Simulation summary

Calculations on LiPdPtGa [I-4m2, #119] with r2SCAN yield an E_hull of 0.0 meV atom⁻¹, an E_coh per atom of 4.31 eV/atom, a density of states at the Fermi level of 0.19 per eV per atom, an unenhanced Sommerfeld coefficient γ of 1.80 mJ/(mol K²), a calculated density of 11.6 g cm⁻³ and a formation energy with SOC of -0.741 eV/atom.

Calculations on WMoNiRu [Pmmm] with r2SCAN yield an E_hull of 56 meV atom⁻¹, an E_coh per atom of 6.12 eV/atom, a density of states at the Fermi level of 0.61 per eV per atom, an unenhanced Sommerfeld coefficient γ of 5.80 mJ/(mol K²), a calculated density of 13.23 g cm⁻³ and a formation energy with SOC of 0.021 eV/atom.

Calculations on CaAu4Zn2Al [R-3m, #166] with r2SCAN yield an E_hull of 78 meV atom⁻¹, an E_coh per atom of 3.23 eV/atom, a density of states at the Fermi level of 0.32 per eV per atom, an unenhanced Sommerfeld coefficient γ of 6.00 mJ/(mol K²), a calculated density of 11.09 g cm⁻³ and a formation energy with SOC of -0.448 eV/atom.

Calculations on orthorhombic FeAlO3 with r2SCAN+U yield a vibrational entropy at 50 K of 2.0 J/(mol K), a vibrational entropy at 100 K of 11.5 J/(mol K), a vibrational entropy at 200 K of 41.5 J/(mol K), a vibrational entropy at 298 K of 71.5 J/(mol K), a vibrational entropy at 600 K of 142.5 J/(mol K) and a vibrational entropy at 1000 K of 202.5 J/(mol K).